Calculated properties

Ta2RhSe6 (C2/m) / r2SCAN+rVV10 / exfoliation energy 22.8 meV/Å² / exfoliation energy 80 meV/atom / layer states at Fermi level 0.24 per eV per atom / layer work function 5.55 eV / layer thickness between outermost nuclei 3.88 Å